We ran PET-OMat-S (machine-learned potential) on Ca$_{2}$Cu$_{2}$AsBi [Amm2] and found that its volume of the unit cell (Z = 2) is 273.4 Å³.
We ran GFN1-xTB (tight binding) on LiAg$_{7}$ [Fm$\bar{3}$m] and found that its volume of the unit cell (Z = 4) is 589.0 Å³ and its volume per atom is 18.41 Å³.